DFT results

According to PET-OMAD-S (machine-learned potential), Sn4S5 (space group I4/m) has an average volume per atom of 23.7 Å3/atom.

At the GW (G0W0@r2SCAN) level, Mg2CdZnSe4 (space group I-42m) shows a calculated energy band gap of 3.30 eV.

At the LDA level, CsHgAlF6 (space group P312) (remark: doubtful) shows a directional harmonic mean hole mass ⟨1/m$_{h}$*⟩⁻¹ of 6.128 m_e.

At the r²SCAN level, PdIn/AlSb(001) shows an interface energy of 0.381 J/m².

At the HSE level, Ti$_{2}$TaMo$_{3}$ (space group No. 65) (uniaxially strained by +1% along [100]) (remark: without LO-TO splitting) shows a highest optical phonon frequency at Γ of 260 cm⁻¹.

According to r2SCAN+rVV10, MgCr$_{2}$Te$_{4}$ (space group No. 227) (calculated at 300 K) has a frequency ω at which the normalized cumulative κ$_{L}$ reaches 50% of 38 cm⁻¹ and a frequency ω at which the normalized cumulative κ$_{L}$ reaches 90% of 79 cm⁻¹.

At the SCAN level, L12 TiPt3 (space group Pm-3m) shows a D(E) averaged from about 0.2 eV below to about 0.2 eV above E$_{F}$ of 0.366 states/eV per atom and a mean carrier speed at the Fermi energy of 2.928 10⁵ m/s.

According to r2SCAN+U, Sr$_{2}$FeReO$_{6}$ (strontium iron rhenium oxide) (space group No. 12) has a DOS at E$_{F}$ with SOC of 0.21 per eV per atom.